Simulation summary

(O2)Pd2(HF)2(HF2)F8 [P-1]; r2SCAN+rVV10; E_hull 0.0 meV/atom; E_coh 3.00 eV atom⁻¹; density ρ 3.64 g/cm3
Rb3Pm2HoTe6 [C2/m]; r2SCAN+rVV10 (remark: 4f levels left out); E_hull 2 meV/atom; density ρ 5.42 g/cm3